compound	space group	case	theory	remark	result
barium zirconium borate	R-3	vacancy on the O sublattice	r2SCAN with HSE06 band edges	further charges may be stable	(0/2+) transition level above the valence band 3.32 eV; (0/2+) transition level below the conduction band 2.73 eV; (1−/0) acceptor level above the valence band 5.20 eV; (1−/0) acceptor level below the conduction band 0.86 eV; (2−/1−) double acceptor level above the valence band 5.73 eV; (2−/1−) double acceptor level below the conduction band 0.32 eV
ordered Cd0.75Zn0.25O	Pmn21	substitutional Li on the Zn site	hybrid DFT (HSE06)	-	(1−/1+) transition level above the valence band 0.30 eV; (1−/1+) transition level below the conduction band 1.00 eV
Cl4ErH2Pr	P-6m2	vacancy on the Pr sublattice	r2SCAN+rVV10 with HSE06 band edges	further charges may be stable; 4f levels left out	(1−/1+) transition level above the valence band 2.20 eV; (1−/1+) transition level below the conduction band 2.80 eV; (3−/1−) transition level above the valence band 4.62 eV; (3−/1−) transition level below the conduction band 0.38 eV
tetragonal strontium molybdate	-	substitutional N on the O site	r2SCAN with HSE06 band edges	further charges may be stable	(1−/0) acceptor level above the valence band 2.45 eV; (1−/0) acceptor level below the conduction band 2.79 eV